Simulation summary

When AsP5 [Cm] is calculated with r2SCAN+rVV10, the vibrational free energy (50 K) is 49 meV/atom, the vibrational free energy (100 K) is 47 meV/atom, the vibrational free energy (200 K) is 34 meV/atom, the vibrational free energy (298 K) is 12 meV/atom, the vibrational free energy (600 K) is -94 meV/atom and the vibrational free energy (1000 K) is -291 meV/atom.
We ran r2SCAN on YSi3 [I4/mmm] and found that its vibrational free energy (50 K) is 41 meV/atom, its vibrational free energy (100 K) is 38 meV/atom, its vibrational free energy (200 K) is 25 meV/atom, its vibrational free energy (298 K) is 1 meV/atom, its vibrational free energy (600 K) is -112 meV/atom and its vibrational free energy (1000 K) is -321 meV/atom.
We ran r2SCAN on MgTi2O5 [C2/c] and found that its vibrational free energy (50 K) is 74 meV/atom, its vibrational free energy (100 K) is 73 meV/atom, its vibrational free energy (200 K) is 67 meV/atom, its vibrational free energy (298 K) is 55 meV/atom, its vibrational free energy (600 K) is -18 meV/atom and its vibrational free energy (1000 K) is -170 meV/atom.
We ran r2SCAN on NaCaSiO3(OH) [P2_1] and found that its vibrational free energy (50 K) is 103 meV/atom, its vibrational free energy (100 K) is 101 meV/atom, its vibrational free energy (200 K) is 93 meV/atom, its vibrational free energy (298 K) is 79 meV/atom, its vibrational free energy (600 K) is 4 meV/atom and its vibrational free energy (1000 K) is -145 meV/atom.
We ran r2SCAN+U on CdCo2F6 [P-31m] and found that its vibrational free energy (50 K) is 47 meV/atom, its vibrational free energy (100 K) is 45 meV/atom, its vibrational free energy (200 K) is 32 meV/atom, its vibrational free energy (298 K) is 10 meV/atom, its vibrational free energy (600 K) is -98 meV/atom and its vibrational free energy (1000 K) is -298 meV/atom.
When Ba2MnHfO6 [Fm-3m] is calculated with r2SCAN+U, the vibrational free energy (50 K) is 58 meV/atom, the vibrational free energy (100 K) is 56 meV/atom, the vibrational free energy (200 K) is 46 meV/atom, the vibrational free energy (298 K) is 28 meV/atom, the vibrational free energy (600 K) is -66 meV/atom and the vibrational free energy (1000 K) is -247 meV/atom.
We ran r2SCAN on K5La4Si4O16F [I-4] and found that its vibrational free energy (50 K) is 67 meV/atom, its vibrational free energy (100 K) is 65 meV/atom, its vibrational free energy (200 K) is 54 meV/atom, its vibrational free energy (298 K) is 36 meV/atom, its vibrational free energy (600 K) is -58 meV/atom and its vibrational free energy (1000 K) is -236 meV/atom.
When Ge2P2S6 [P2_1/c] is calculated with r2SCAN, the vibrational free energy (50 K) is 45 meV/atom, the vibrational free energy (100 K) is 41 meV/atom, the vibrational free energy (200 K) is 24 meV/atom, the vibrational free energy (298 K) is -1 meV/atom, the vibrational free energy (600 K) is -121 meV/atom and the vibrational free energy (1000 K) is -337 meV/atom.
We ran r2SCAN on PrIr2Ge2 [P4/nmm] and found that its vibrational free energy (50 K) is 26 meV/atom, its vibrational free energy (100 K) is 22 meV/atom, its vibrational free energy (200 K) is 0.0 meV/atom, its vibrational free energy (298 K) is -34 meV/atom, its vibrational free energy (600 K) is -179 meV/atom and its vibrational free energy (1000 K) is -432 meV/atom.
We ran r2SCAN on KHoMo2O8 [Pbcn] and found that its vibrational free energy (50 K) is 67 meV/atom, its vibrational free energy (100 K) is 65 meV/atom, its vibrational free energy (200 K) is 53 meV/atom, its vibrational free energy (298 K) is 33 meV/atom, its vibrational free energy (600 K) is -64 meV/atom and its vibrational free energy (1000 K) is -246 meV/atom.
When AgAlGeS4 [I-4] is calculated with r2SCAN, the vibrational free energy (50 K) is 43 meV/atom, the vibrational free energy (100 K) is 39 meV/atom, the vibrational free energy (200 K) is 22 meV/atom, the vibrational free energy (298 K) is -4 meV/atom, the vibrational free energy (600 K) is -125 meV/atom and the vibrational free energy (1000 K) is -344 meV/atom.
When Co4Ni [I4/m] is calculated with r2SCAN, the vibrational free energy (50 K) is 37 meV/atom, the vibrational free energy (100 K) is 35 meV/atom, the vibrational free energy (200 K) is 21 meV/atom, the vibrational free energy (298 K) is -3 meV/atom, the vibrational free energy (600 K) is -120 meV/atom and the vibrational free energy (1000 K) is -334 meV/atom.